DFT results

crystal & symmetry & case & theory & result \\
\hline
CaPdNpSe3 & P21/m & - & r2SCAN & density of states at the Fermi level 0.24 per eV per atom \\
Li2ZrF6 & P-31m & (10-11) surface, 12.6 Å film & HSE06 & surface IP 11.4 eV \\